Simulation summary

| Compound | Space group | Case | Functional | Zero phonon line (electron capture at charge +2) [eV] | Relaxation energy (electron capture at charge +2) [eV] | Mean phonon energy (electron capture at charge +2) [meV] | Lower bound on the Huang Rhys factor (electron capture at charge +2) | Classical barrier to nonradiative capture (electron capture at charge +2) [eV] | Emission peak if radiative (electron capture at charge +2) [eV] |
|---|---|---|---|---|---|---|---|---|---|
| Sr3SbBO3 | P63/mmc | V_Sb defect | r2SCAN with HSE06 band edges | 2.10 | 0.48 | 37 | 13.1 | 1.38 | 1.62 |